Calculated properties

Formula & Symmetry & Functional & Remark & Result \\
\hline
KNaAl2Se4 & C2 & r2SCAN+rVV10 & - & unit cell volume 434.7 Å³; number of atoms in the cell 16; volume per atom 27.17 Å³ \\
Li2LaGe2 & I4/mmm & r2SCAN & - & volume of the conventional unit cell 205.8 Å³; number of formula units Z 2; volume per atom 20.58 Å³ \\
LiBaAs & P4/nmm & PBEsol & - & unit cell volume 152.4 Å³; number of formula units Z 2 \\
Ru2Ge3 & I4/mmm & PBEsol & - & unit cell volume 142.9 Å³; number of atoms in the cell 10 \\
NbVF6 & I4/mmm & PBEsol & - & volume of the unit cell (Z = 2) 252.0 Å³ \\
LaRu2B2 & Fddd & r2SCAN & - & volume of the unit cell 604.8 Å³; number of formula units Z 8; volume per atom 15.12 Å³ \\
Cu8In6Sn6BiSb3 & Pm & MACE-MPA-0 (machine-learned potential) & - & cell volume 559.1 Å³; number of atoms in the cell 24; volume per atom 23.29 Å³ \\
Th4Mn6Ge4C3 & C2/m & r2SCAN & - & cell volume V (34 atoms) 614.7 Å³; volume per atom 18.08 Å³ \\
VSnNbS6 & Cm & rev-vdW-DF2 & - & volume of the conventional unit cell 367.1 Å³; number of formula units Z 2 \\
spinel ZnCr2S4 & Fd-3m & r2SCAN & - & volume of the conventional unit cell 1001 Å³; number of atoms in the cell 56 \\
CaCuFeP2 & I-4m2 & vdW-DF2 & not the ground state; doubtful: it relaxed to a cell whose proportions differ from the given one's by over 8% & unit-cell volume 175.6 Å³; number of formula units Z 2 \\
Pb5HgTe6 & P-6m2 & PBE & - & unit cell volume 508.6 Å³; number of atoms in the cell 12; volume per atom 42.38 Å³ \\